formula; space group; case; method; remark; result
Cs3O8P2Tm; P-3m1, #164; -; DFT-r2SCAN; -; "n(Cs 5p) per atom summed over filled states 5.9; normalized first moment of the occupied Cs 5p projected density of states about the VBM -6.68 eV; n(Tm 5d) per atom summed over filled states 1.3; normalized first moment of the occupied Tm 5d projected density of states about the VBM -3.65 eV; n(P 3p) per atom summed over filled states 1.1; normalized first moment of the occupied P 3p projected density of states about the VBM -4.68 eV"
BiCaGa2O6; R3, #146; -; DFT-r2SCAN; -; electron effective mass 0.72 mₑ
Al6Ge5; R-3c, #167; point defect N(Ge), 12c position, (x, y, z) = (0, 0, 0.14), growth chemical potentials minimizing the defect's E_form; r2SCAN with HSE06 band edges; further charges may be stable; "formation energy E_f of the defect with charge +1 for a Fermi level at the top of the valence band 2.98 eV; formation energy E_f of the defect with charge 0 for a Fermi level at the top of the valence band 3.42 eV; formation energy E_f of the defect with charge -1 for a Fermi level at the top of the valence band 3.96 eV; formation energy E_f of the defect with charge -2 for a Fermi level at the top of the valence band 4.47 eV; formation energy E_f of the defect with charge -3 for a Fermi level at the top of the valence band 5.13 eV"
Bi2O5Ti; Cmc21, #36; CB electrons; HSE06 + SOC; -; "Seebeck coefficient (1e+18 cm⁻³ doping, 300 K) -442 uV/K; Seebeck coefficient (1e+19 cm⁻³ doping, 300 K) -250 uV/K; Seebeck coefficient (1e+20 cm⁻³ doping, 300 K) -95 uV/K; Seebeck coefficient (1e+21 cm⁻³ doping, 300 K) -17 uV/K"
Co2Ni5; C2/m, #12; -; DFT-r2SCAN; -; volume 10.6 Å³ per atom
GaInLa; P3m1, #156; -; DFT-r2SCAN; -; "absolute value of the nuclear quadrupole coupling constant of indium 13.9 MHz; max. NQR freq. (In) 2.31 MHz; EFG tensor eigenvalue Vzz for Ga 0.89 ×10²¹ V/m²; electric field gradient asymmetry η at the gallium nucleus 0.00; absolute value of the nuclear quadrupole coupling constant of gallium 3.68 MHz; max. NQR freq. (Ga) 1.84 MHz"
ordered Sn0.5Ge1.5O3; R3, #146; 0.5 GPa; SCAN0; -; calculated Eg (direct) 5.251 eV
BaTe2; C2/m; -; r2SCAN+rVV10; -; volume 38.8 Å³ per atom
BaS3Sn2; Pm, #6; -; r2SCAN+rVV10; -; "electron effective mass along [010] 0.32 mₑ; electron effective mass in a direction tilted 10 degrees from the c axis 0.44 mₑ; effective electron mass at 10° to the a* axis 1.0 mₑ"
Ba2H12MgN6; R-3, #148; -; DFT-r2SCAN; -; "density 3.09 g/cm³; decomposition energy (negative if stable) 26 meV atom⁻¹; cohesive energy (E_coh) 3.56 eV atom⁻¹"
Cl8NbSn2; C2/m, #12; -; DFT-HSE06; -; calculated smallest direct band-gap energy Eg,dir 1.56 eV
GeNSc2Ti; P4/mmm, #123; -; DFT-PBEsol; -; wavenumber of the lowest-lying optical phonon at the Brillouin zone centre (negative if imaginary) 111.3 cm-1
BeCl6GeRb2; R3m, #160; -; r2SCAN+rVV10; -; "distance to the convex hull 55 meV atom⁻¹; cohesive energy (E_coh) 3.48 eV atom⁻¹; density 2.71 g/cm³"
CrMnO6Tl; C2, #5; -; r2SCAN+U; -; "calculated smallest direct band-gap energy Eg,dir 0.21 eV; calculated electronic band gap Eg with SOC included 0.08 eV"
Al2MgN4Si; Pmn21, #31; -; DFT-r2SCAN; -; volume 10.5 Å³ per atom
Ca3InTe4(110) slab; Pm-3m, #221; -; DFT-r2SCAN; -; surface energy γ 0.47 J/m^2